Calculated properties

Ti3V2Al3 (Immm) | DFT-r2SCAN | fractional change in magnetic moment per fractional change in volume 3.28 | bulk modulus under hydrostatic loading 119 GPa
BeSnP2 (I-42d), P vacancy, in the growth that favours it most | r2SCAN with HSE06 band edges | defect formation energy at the valence band maximum (q = +1) 0.94 eV | defect formation energy at the valence band maximum (q = 0) 1.61 eV | defect formation energy at the valence band maximum (q = -1) 2.78 eV
Hf2TaSi2, (100)-oriented film, thickness t ≈ 14 Å (ordered-cell indices), Zr substitution at the outermost Hf sites | DFT-HSE06 | electronic density of states near the Fermi level (within about 0.2 eV) 0.528 states/eV per atom
Fe2(O2)F5 (Imma, no. 74) | r2SCAN+U | electron mass parallel to the c-axis 0.18 m₀